{"compound": "baghdadite (Ca3ZrSi2O9)", "system": "N atom occupying an O lattice site (NO), site 4e at 0.38 0.61 0.73", "method": "DD-RSH-CAM", "transition level above valence band (+1/0) [eV]": 2.22, "transition level below conduction band (+1/0) [eV]": 6.13, "transition level above valence band (0/-1) [eV]": 3.63, "transition level below conduction band (0/-1) [eV]": 4.72}
{"compound": "silicon", "system": "Fe interstitial defect complexed with substitutional Sn (Fe_i–Sn_Si)", "method": "HSE", "transition level above valence band (+1/0) [eV]": 0.86, "transition level below conduction band (+1/0) [eV]": 0.28}
{"compound": "BiInS3", "space_group": "P2_1/m", "system": "S-on-In antisite defect (SIn)", "method": "r2SCAN+rVV10 with HSE06 band edges", "transition level above valence band (+1/0) [eV]": 0.79, "transition level below conduction band (+1/0) [eV]": 1.17, "transition level above valence band (0/-1) [eV]": 1.05, "transition level below conduction band (0/-1) [eV]": 0.91}
{"compound": "Zn2TeSe", "space_group": "R3m", "system": "Fe on Zn's site, site 3a at 0 0 0", "method": "r2SCAN+rVV10 with HSE06 band edges", "transition level above valence band (+1/0) [eV]": 0.35, "transition level below conduction band (+1/0) [eV]": 1.20}
{"compound": "baddeleyite-type hafnium oxide", "system": "Sr atom occupying a Hf lattice site complexed with a S atom occupying an O lattice site (SrHf–SO)", "method": "PBE0", "remark": "S_O–Sr_Hf(+4) may not be converged", "transition level above valence band (+4/+2) [eV]": 1.98}
{"compound": "molybdenum trioxide-II", "system": "O interstitial (O_i)", "method": "HSE", "transition level above valence band (+1/0) [eV]": 1.83, "transition level below conduction band (+1/0) [eV]": 1.71, "transition level above valence band (0/-2) [eV]": 3.14, "transition level below conduction band (0/-2) [eV]": 0.41}
{"compound": "beta-gallium oxide", "system": "Zr atom occupying a Ga lattice site complexed with a C atom occupying an O lattice site (ZrGa–CO)", "method": "r²SCAN", "transition level above valence band (+1/-1) [eV]": 2.37}
{"compound": "beta-silicon nitride", "system": "Bi atom occupying a Si lattice site (BiSi)", "method": "r2SCAN with HSE06 band edges", "transition level above valence band (-2/-3) [eV]": 5.24, "transition level below conduction band (-2/-3) [eV]": 0.53}
{"compound": "ordered Hf0.5Zr0.5O2", "space_group": "Pc", "system": "Y atom occupying a Zr lattice site complexed with a W atom occupying a Hf lattice site (YZr–WHf), an ordered alloy", "method": "HSE", "remark": "some electrons of W_Hf–Y_Zr(-4) may be the host's own", "transition level above valence band (-3/-4) [eV]": 5.18, "transition level below conduction band (-3/-4) [eV]": 0.41}
{"compound": "ordered GaSb0.5P0.5", "space_group": "I-42d", "system": "P interstitial (P_i)", "method": "r2SCAN with HSE06 band edges", "transition level above valence band (+1/0) [eV]": 0.51, "transition level below conduction band (+1/0) [eV]": 1.09, "transition level above valence band (0/-1) [eV]": 0.66, "transition level below conduction band (0/-1) [eV]": 0.94}
{"compound": "aluminum nitride", "system": "Zn atom occupying an Al lattice site complexed with a Zn atom occupying an Al lattice site (ZnAl–ZnAl)", "method": "HSE", "transition level above valence band (+1/0) [eV]": 0.29, "transition level below conduction band (+1/0) [eV]": 5.31, "transition level above valence band (0/-1) [eV]": 0.73, "transition level below conduction band (0/-1) [eV]": 4.87, "transition level above valence band (-1/-2) [eV]": 1.81, "transition level below conduction band (-1/-2) [eV]": 3.79}
{"compound": "barium metatantalate", "space_group": "P-31m", "system": "Ta interstitial (Ta_i)", "method": "r2SCAN with HSE06 band edges", "transition level above valence band (+2/+1) [eV]": 4.30, "transition level below conduction band (+2/+1) [eV]": 1.63}
{"compound": "AgBiF4", "space_group": "P4/mmm", "system": "F vacancy (VF)", "method": "r2SCAN with HSE06 band edges", "transition level above valence band (+1/-1) [eV]": 2.96, "transition level below conduction band (+1/-1) [eV]": 0.85}
{"compound": "Ca2LaNbO6", "space_group": "R3", "system": "Zr on La's site", "method": "r2SCAN with HSE06 band edges", "remark": "further charges may be stable", "transition level above valence band (+1/0) [eV]": 4.32}
{"compound": "Ca6HfO8", "space_group": "Fm-3m", "system": "Co atom occupying a Hf lattice site (CoHf)", "method": "r2SCAN with HSE06 band edges", "remark": "further charges may be stable", "transition level above valence band (+2/+1) [eV]": 0.35, "transition level below conduction band (+2/+1) [eV]": 5.49, "transition level above valence band (+1/0) [eV]": 1.24, "transition level below conduction band (+1/0) [eV]": 4.61, "transition level above valence band (0/-1) [eV]": 2.57, "transition level below conduction band (0/-1) [eV]": 3.28}
{"compound": "Na2Ga2GeO6", "space_group": "C2/m", "system": "Na vacancy (VNa)", "method": "HSE", "remark": "further charges may be stable", "transition level above valence band (+1/0) [eV]": 0.42, "transition level below conduction band (+1/0) [eV]": 4.73, "transition level above valence band (0/-1) [eV]": 0.63, "transition level below conduction band (0/-1) [eV]": 4.52}